Na6AtBr5 [C2/m] was studied in r²SCAN+rVV10, where its conventional cell volume (24 atoms) equals 656.9 Å³. Within r2SCAN, Fe3Pd4 [I4/mmm] is found to have a conventional cell volume of 194.3 Å³ and a number of formula units Z of 2. Within PET-OMat-S+D3(BJ) (machine-learned potential), Cs$_{3}$RbNi$_{2}$Bi$_{4}$ [Amm2] is found to have a conventional cell volume of 743.4 Å³ and a number of formula units Z of 2. GeSi$_{2}$ [P3m1] was studied in Tersoff (force field), where its conventional cell volume equals 125.1 Å³ and its number of atoms in the cell equals 6. MoMnFeZn [F-43m] was studied in TM, where its conventional cell volume equals 196.3 Å³ and its number of formula units Z equals 4. hexagonal La$_{2}$O$_{3}$ [P$\bar{3}$m1] was studied in r2SCAN, where its conventional cell volume (5 atoms) equals 82.35 Å³ and its volume per atom equals 16.47 Å³. Within r2SCAN, Sr$_{2}$GeO$_{3}$ [Pnma] is found to have a conventional cell volume of 401.8 Å³ and a number of atoms in the cell of 24. Nb$_{4}$W$_{2}$AgCu [R$\bar{3}$m] was studied in HISS, where its conventional cell volume (hexagonal axes) equals 399.2 Å³ and its number of atoms in the cell equals 24. löllingite (FeAs$_{2}$) was studied in r2SCAN, where its conventional cell volume (Z = 2) equals 90.00 Å³. TaAu [Pmmn] was studied in vdW-DF-cx, where its conventional cell volume (Z = 2) equals 69.16 Å³. Within r2SCAN, Lu3Hf2N4 [C2/m] is found to have a conventional cell volume (18 atoms) of 251.5 Å³ and a volume per atom of 13.97 Å³. Within r2SCAN, Sn$_{5}$Se$_{6}$ [C2/m] is found to have a conventional cell volume of 608.5 Å³ and a number of formula units Z of 2. Within r2SCAN, ZnCoTe$_{2}$O$_{6}$ [P2$_{1}$/c] is found to have a conventional cell volume (Z = 2) of 242.4 Å³. Mg$_{3}$Zn$_{3}$Se$_{5}$Te [P3m1] was studied in PBEsol, where its conventional cell volume equals 302.5 Å³ and its number of formula units Z equals 1. Within r2SCAN, Fe8Ga [I4/mmm] is found to have a conventional cell volume (18 atoms) of 215.5 Å³. PbSnSSe [P4/mmm] was studied in PBE, where its conventional cell volume (4 atoms) equals 110.3 Å³. Cd2AuAg [Fm-3m] was studied in r2SCAN, where its conventional cell volume equals 299.6 Å³ and its number of atoms in the cell equals 16. Cd$_{6}$TiO$_{8}$ [Fm$\bar{3}$m] was studied in HSE06, where its conventional cell volume (60 atoms) equals 804.6 Å³. Within LAK, RbBaBi [P63/mmc] is found to have a conventional cell volume of 267.4 Å³ and a number of atoms in the cell of 6. Ti$_{2}$WAl [Fm$\bar{3}$m] was studied in r2SCAN, where its conventional cell volume (Z = 4) equals 254.4 Å³. AlBN$_{2}$ [Cm] was studied in r2SCAN, where its conventional cell volume (16 atoms) equals 138.6 Å³. Within r2SCAN, Cd2ZrF8 [I-42m] is found to have a conventional cell volume (22 atoms) of 295.2 Å³. hexagonal C40 TiSi$_{2}$ was studied in rSCAN, where its conventional cell volume equals 126.4 Å³ and its number of atoms in the cell equals 9. Within PET-OMAD-S (machine-learned potential), WSi$_{2}$ [P6/mmm] is found to have a conventional cell volume of 41.04 Å³, a number of formula units Z of 1 and a volume per atom of 13.68 Å³. WAlS$_{4}$ [C2/m] was studied in PBEsol, where its conventional cell volume equals 424.6 Å³ and its number of formula units Z equals 4. Within MACE-MPA-0 (machine-learned potential), delafossite CuRhO2 [R-3m] is found to have a conventional cell volume (hexagonal axes) of 147.1 Å³ and a number of formula units Z of 3. Within r2SCAN, CsV$_{2}$As$_{2}$ [I4/mmm] is found to have a conventional cell volume of 257.0 Å³ and a number of formula units Z of 2. Hg$_{2}$Ge$_{2}$AsP$_{3}$ [C2] was studied in r²SCAN+rVV10, where its conventional cell volume equals 364.8 Å³ and its number of atoms in the cell equals 16. Ac$_{2}$Te$_{2}$O$_{7}$ [Fd$\bar{3}$m] was studied in r2SCAN, where its conventional cell volume equals 1419 Å³ and its number of atoms in the cell equals 88. Within N12-SX, MgCdS2 [I41/amd] is found to have a conventional cell volume of 301.0 Å³ and a number of formula units Z of 4. Within r2SCAN, Y$_{2}$MgGa$_{2}$ [P4/mbm] is found to have a conventional cell volume of 233.3 Å³, a number of atoms in the cell of 10 and a volume per atom of 23.33 Å³. Within HSE06, Rb$_{4}$I$_{7}$Cl [Amm2] is found to have a conventional cell volume of 1300 Å³ and a number of formula units Z of 2.